[DFT (r2SCAN)] Ca2Pd6B [Fm-3m]: enthalpy of formation = -0.70 eV per atom